Computed values

At the r2SCAN meta-GGA level, hcp rhodium shows a volume of the unit cell of 27.52 Å³, a number of atoms in the cell of 2 and a volume per atom of 13.76 Å³. According to r2SCAN meta-GGA, Zr2Ti3GaSn3 (P63/mcm) has a volume of the conventional unit cell (Z = 2) of 351.5 Å³ and a volume per atom of 19.53 Å³.